First-principles data

- rucklidgeite (PbBi₂Te₄): LAK calculated direct band gap 0.973 eV